Simulation summary

According to mBEEF, PtTbC2 (Amm2) (remark: another spin order may be lower) has a total spin moment per formula unit of 5.77 μB.
At the DFT-r2SCAN level, Ni4MnDy (F-43m) (remark: 4f moments left out) shows a total spin moment per formula unit of 5.62 μB.
At the DFT-PBEsol level, Ir2FeGe (Fm-3m) (remark: another spin order may be lower) shows a total spin moment per formula unit of 3.61 μB.
According to DFT-r2SCAN, PdWTa2 (P4/nmm) has a total spin moment per formula unit of 0.00 μB.
At the DFT-PBEsol level, Pd4SbAs3 (P-6m2) shows a total spin moment per formula unit of 0.00 μB.
At the r2SCAN+rVV10 level, BiGdI6 (P-31c) shows a total spin moment per formula unit of 7.00 μB.
According to DFT-r2SCAN, CaCu2Ga2 (P4/nmm) has a total spin moment per formula unit of 0.00 μB.
According to DFT-r2SCAN, Zr4ScB4C3 (P3m1) has a total spin moment per formula unit of 0.00 μB.
At the r2SCANh level, Zn2AgBO4 (I-42m) shows a total spin moment per formula unit of 0.00 μB.
According to DFT-r2SCAN, In3FeLa3Ge2 (P-62m) has a total spin moment per formula unit of 0.00 μB.
At the r2SCAN+rVV10 level, C12H12Cl2CuN4O10 (P-1) shows a total spin moment per formula unit of 1.00 μB.
According to DFT-r2SCAN, Ag3O4 (Fm-3m) (remark: the magnetic order is undecided) has a total spin moment per formula unit of 0.00 μB.